First-principles data

Calculations on Mg<sub>3</sub>Ag<sub>2</sub>Zn<sub>3</sub> in Pmmm with DFT (r2SCAN) yield a mean atoms-in-molecules (AIM) charge on Mg of 1.56 e, a mean atoms-in-molecules (AIM) charge on Ag of -1.34 e and a mean atoms-in-molecules (AIM) charge on Zn of -0.67 e. With DFT (r2SCAN), we obtain for CoRh<sub>2</sub> in Cm a Co 3d electron count per atom (filled states) of 7.6, an occupied Co 3d band center relative to the Fermi level of -2.83 eV, a Rh 4d electron count per atom (filled states) of 8.2 and an occupied Rh 4d band center relative to the Fermi level of -3.09 eV. Calculations on LaNbSn in P4/nmm with DFT (r2SCAN) yield a Fermi-level DOS projected onto La 5d orbitals (per eV per La atom) of 0.43, a Fermi-level DOS projected onto La 4f orbitals (per eV per La atom) of 0.045, a Fermi-level DOS projected onto Nb 4d orbitals (per eV per Nb atom) of 0.58, a Fermi-level DOS projected onto Sn 5s orbitals (per eV per Sn atom) of 0.004 and a Fermi-level DOS projected onto Sn 5p orbitals (per eV per Sn atom) of 0.18. With DFT (r2SCAN), we obtain for InSbO4 in P21/c (at 300 K) a median heat-carrier MFP of 64 nm, a median speed of heat-carrying phonons of 3.4 km/s and a median lifetime of heat-carrying phonons of 18 ps.